Crystal; Case; Theory; Specific surface energy [J m⁻²]
D022 TaGa3; (001)-oriented surface; r²SCAN; 1.36